{"compound": "trigonal AlPO4(10-10) on a hexagonal AlN(11-20) substrate", "method": "r²SCAN+rVV10", "shortest nearest-neighbour distance across the interface [Å]": 1.87}
{"compound": "cubic Al(111) on an orthorhombic La3TaO7(110) substrate, coincidence cell 4", "method": "r²SCAN+rVV10", "shortest nearest-neighbour distance across the interface [Å]": 1.76, "interface dipole potential [eV]": 1.67}
{"compound": "P-3m1 Zr5Te6(10-11) on Fm-3m CaSe(100)", "method": "r²SCAN+rVV10", "shortest nearest-neighbour distance across the interface [Å]": 2.74, "interface dipole potential [eV]": 0.59}
{"compound": "P6/mmm SrPd5(11-21) on P63mc AlN(10-10)", "method": "r²SCAN+rVV10", "shortest nearest-neighbour distance across the interface [Å]": 2.08, "interface dipole potential [eV]": -0.50}
{"compound": "I4/mcm Zr2Ni(101) on P63/mmc MoS2(0001)", "method": "r²SCAN+rVV10", "shortest nearest-neighbour distance across the interface [Å]": 2.26, "interface dipole potential [eV]": -1.28}
{"compound": "cubic Rh2P(110) on an orthorhombic Bi2S3(100) substrate", "method": "r²SCAN+rVV10", "shortest nearest-neighbour distance across the interface [Å]": 2.38, "interface dipole potential [eV]": 0.29}
{"compound": "Pnma SrNbO3(010) on P4/nmm ThOS(001)", "method": "r²SCAN+rVV10", "shortest nearest-neighbour distance across the interface [Å]": 2.59, "interface dipole potential [eV]": -2.65}
{"compound": "cubic Cu3NbSe4(110) on a monoclinic ZrMo2O8(001) substrate", "method": "r²SCAN+rVV10", "shortest nearest-neighbour distance across the interface [Å]": 1.89}
{"compound": "tetragonal Pt2Si(112) on an orthorhombic GdScO3(100) substrate", "method": "r²SCAN+rVV10", "shortest nearest-neighbour distance across the interface [Å]": 1.74, "interface dipole potential [eV]": 2.16}
{"compound": "cubic YSb(100) on a cubic K2PtCl6(100) substrate", "method": "r²SCAN+rVV10", "shortest nearest-neighbour distance across the interface [Å]": 3.03, "interface dipole potential [eV]": -0.00348}
{"compound": "Fm-3m Au(111) on Pca21 HfO2(210)", "method": "r²SCAN+rVV10", "shortest nearest-neighbour distance across the interface [Å]": 2.23, "interface dipole potential [eV]": 0.364}
{"compound": "orthorhombic Ni3B(011) on an orthorhombic MgNb2O6(110) substrate", "method": "r²SCAN+rVV10", "shortest nearest-neighbour distance across the interface [Å]": 1.85, "interface dipole potential [eV]": 0.217}
{"compound": "rhombohedral As(0001) on a rhombohedral CdCl2(0001) substrate", "method": "r²SCAN+rVV10", "shortest nearest-neighbour distance across the interface [Å]": 3.77, "interface dipole potential [eV]": 0.02}
{"compound": "P6222 NbSi2(0001) on P-421m BaTe3(101)", "method": "r²SCAN+rVV10", "shortest nearest-neighbour distance across the interface [Å]": 2.65, "interface dipole potential [eV]": -0.52}
{"compound": "hexagonal NdGa2(0001) on an orthorhombic Ag2GeS3(100) substrate", "method": "r²SCAN+rVV10", "shortest nearest-neighbour distance across the interface [Å]": 2.65, "interface dipole potential [eV]": -0.673}
{"compound": "orthorhombic NiSi(011) on a rhombohedral YOF(0001) substrate", "method": "r²SCAN+rVV10", "shortest nearest-neighbour distance across the interface [Å]": 1.81, "interface dipole potential [eV]": 1.92}
{"compound": "cubic VH2(111) on a tetragonal NbAs(001) substrate", "method": "r²SCAN+rVV10", "shortest nearest-neighbour distance across the interface [Å]": 1.92}
{"compound": "hexagonal Pd2Ge(10-10) on a cubic BP(110) substrate", "method": "r²SCAN+rVV10", "shortest nearest-neighbour distance across the interface [Å]": 2.10, "interface dipole potential [eV]": -0.677}
{"compound": "hexagonal Sc5Ge3(0001) on a monoclinic Te2O5(100) substrate", "method": "r²SCAN+rVV10", "shortest nearest-neighbour distance across the interface [Å]": 1.88, "interface dipole potential [eV]": -3.80}
{"compound": "Im-3m W(110) on Pnma Ca3SiO(110), fit 3", "method": "r²SCAN+rVV10", "shortest nearest-neighbour distance across the interface [Å]": 2.55, "interface dipole potential [eV]": 2.17}
{"compound": "monoclinic Cu6Sn5(100) on a cubic Li2Se(110) substrate", "method": "r²SCAN+rVV10", "shortest nearest-neighbour distance across the interface [Å]": 2.43, "interface dipole potential [eV]": 0.77}
{"compound": "orthorhombic Pd2B(110) on a monoclinic PrCuS2(001) substrate", "method": "r²SCAN+rVV10", "shortest nearest-neighbour distance across the interface [Å]": 1.92, "interface dipole potential [eV]": -0.0923}
{"compound": "tetragonal Mn2Au(001) on a rhombohedral PrAlO3(01-12) substrate", "method": "r²SCAN+rVV10", "shortest nearest-neighbour distance across the interface [Å]": 1.88}
{"compound": "cubic Au(100) on an orthorhombic GeS(100) substrate, coincidence cell 2", "method": "r²SCAN+rVV10", "shortest nearest-neighbour distance across the interface [Å]": 2.51, "interface dipole potential [eV]": 0.847}